{"compound": "Sc2O2S (0001) grown on trigonal La2O3 (0001), lattice match 3", "method": "r²SCAN+rVV10", "work of separation [J/m²]": 0.799, "shortest distance across [Å]": 2.03, "interface dipole [eV]": 0.797}
{"compound": "niobium gallium carbide MAX phase", "space_group": "P6_3/mmc", "method": "r2SCAN", "phonon-limited resistivity at 300 K along the best direction [μΩ cm]": 18.62}
{"compound": "3R-molybdenum(IV) selenide", "system": "Mo-on-Se antisite (MoSe), 3a site, fractional coordinates 0, 0, 0.42, growth limit where the defect forms most readily", "method": "r²SCAN+rVV10 with HSE06 band edges", "formation energy with Fermi level at valence band top (charge +2) [eV]": 3.51, "formation energy with Fermi level at valence band top (charge +1) [eV]": 3.33, "formation energy with Fermi level at valence band top (charge 0) [eV]": 3.58, "formation energy with Fermi level at valence band top (charge -1) [eV]": 4.26}
{"compound": "Zn3AuIrNiZr3", "space_group": "P-6", "method": "r2SCAN", "mean Bader charge (Zr) [e]": 1.64, "mean Bader charge (Ni) [e]": -1.28, "mean Bader charge (Ir) [e]": -1.99, "mean Bader charge (Au) [e]": -1.29, "mean Bader charge (Zn) [e]": -0.12}
{"compound": "NaSn2Cl5", "space_group": "Pnnm", "method": "r²SCAN+rVV10", "rms displacement at 298 K (Na, a) [Å]": 0.206, "rms displacement at 298 K (Na, b) [Å]": 0.167, "rms displacement at 298 K (Na, c) [Å]": 0.149, "rms displacement at 298 K (Sn, a) [Å]": 0.143, "rms displacement at 298 K (Sn, b) [Å]": 0.149, "rms displacement at 298 K (Sn, c) [Å]": 0.157}
{"compound": "Ga2CuIr2CrV2", "space_group": "P-4m2", "method": "PBEsol", "density of states within about 0.2 eV of the Fermi level [states/eV per atom]": 0.548}
{"compound": "RhNbTiHf", "space_group": "P4mm", "method": "r2SCAN", "colour CIELAB (L*)": 80, "colour CIELAB (a*)": 3, "colour CIELAB (b*)": 8, "colour CIELAB (C*)": 8}
{"compound": "C10H16CdN6NiO2", "space_group": "C2/c", "method": "HSE06", "calculated band gap [eV]": 5.23}
{"compound": "RuO4 (ruthenium tetraoxide)", "space_group": "C2/c", "system": "O 1s level, reference: IrO2, in space group 136", "method": "r2SCAN", "binding energy from the valence band top [eV]": 528.49, "binding energy shift [eV]": -1.51, "initial state part of the shift [eV]": -2.62, "screening part of the shift [eV]": 1.11}
{"compound": "Al8Cr4La", "space_group": "I4/mmm", "method": "r2SCAN", "plasma frequency [eV]": 2.02, "rms Fermi velocity [×10⁵ m/s]": 3.26, "resistivity times mean free path [×10⁻¹⁶ Ω m²]": 40.6, "lowest plasma frequency [eV]": 1.63, "highest plasma frequency [eV]": 2.19, "resistivity times mean free path along best axis [×10⁻¹⁶ Ω m²]": 34.2}
{"compound": "CuNi4InSe8", "space_group": "F-43m", "method": "HSE06", "calculated gap of one spin [eV]": 1.50}
{"compound": "LiBa2ReN4", "space_group": "P21/m", "system": "La on Ba's site, site 2e at 0.76 0.25 0.95", "method": "r²SCAN with HSE06 band edges", "remark": "further charges may be stable", "transition level below conduction band (+1/0) [eV]": 0.05}